Calculated properties

According to r2SCAN meta-GGA, EuAl2S4 in Cccm has a mean Bader charge (Eu) of 1.55 e, a mean Bader charge (Al) of 2.35 e and a mean Bader charge (S) of -1.56 e.

At the r2SCAN+U level, CsBaUCl6 in P-31c shows a mean Bader charge (Cs) of 0.90 e, a mean Bader charge (Ba) of 1.63 e, a mean Bader charge (U) of 2.14 e and a mean Bader charge (Cl) of -0.78 e.